Ga2InIr [Cmcm]
functional: r2SCAN
plasma frequency: 4.55 eV
rms Fermi velocity: 6.95 ×10⁵ m/s
resistivity times mean free path: 17.7 ×10⁻¹⁶ Ω m²
lowest plasma frequency: 3.02 eV
highest plasma frequency: 5.22 eV
resistivity times mean free path along best axis: 13.6 ×10⁻¹⁶ Ω m²

InNi2MnN [P4/mmm]
functional: MACE-MPA-0 (machine-learned potential)
elastic constant C44: 63.36 GPa
Poisson's ratio (Hill average): 0.313
longitudinal speed of sound in a polycrystal: 5.331 km/s
transverse speed of sound in a polycrystal: 2.783 km/s
elastic Debye temperature: 402.6 K

K23TlC12N24 [Cm]
functional: HSE06
calculated band gap: 4.28 eV

Ti10BSb6 [P-31m]
functional: r2SCAN
quadrupole coupling size (Sb): 184 MHz
highest NQR line (Sb): 49.8 MHz